Calculated properties

crystal, symmetry, case, functional, remark, dissociative adsorption barrier of gas-phase N2 (r2SCAN) [eV]
Lu2Ru2Sn, "C2/c, monoclinic", (11-1) slab, DFT-r2SCAN, "on (11−1), with the saddle 0.66 eV below the gas", 0.00